Computed values

[DFT-r2SCAN] Be1 H1 Mn1 O5 Si1 in P2_1/c: total magnetic moment = 0.00 μB per formula unit
[DFT-PBEsol] C2 Cr3 N4 W3 in P3m1 (remark: another spin order may be lower): total magnetic moment = 5.24 μB per formula unit
[DFT-r2SCAN] RbLuF4 in Pmma: total magnetic moment = 0.00 μB per formula unit
[DFT-r2SCAN] Mn2 Ti1 V1 in P4/mmm: total magnetic moment = 1.06 μB per formula unit
[PBE0] F1 Mn7 Na1 O7 in P3m1 (remark: not the ground state): total magnetic moment = 35.00 μB per formula unit
[DFT-PBE] Au5 K1 Rb4 in I4/m: total magnetic moment = 0.00 μB per formula unit
[r2SCAN+U] LaCrO4 in P21/c: total magnetic moment = 1.00 μB per formula unit
[r2SCAN+U] F8 Na2 Np1 Pb1 in Pmmm: total magnetic moment = 3.0 μB per formula unit